Computed values

| Compound | Space group | Case | Functional | Zero phonon line (electron capture at charge +1) [eV] | Relaxation energy (electron capture at charge +1) [eV] | Mean phonon energy (electron capture at charge +1) [meV] | Lower bound on the Huang Rhys factor (electron capture at charge +1) | Classical barrier to nonradiative capture (electron capture at charge +1) [eV] |
|---|---|---|---|---|---|---|---|---|
| PtSi3As2 | P1 | oxygen-on-arsenic substitution, Wyckoff position 1a (0.94, 0.56, 0.59) | r2SCAN with HSE06 band edges | 0.51 | 0.49 | 11 | 46.3 | 0.00 |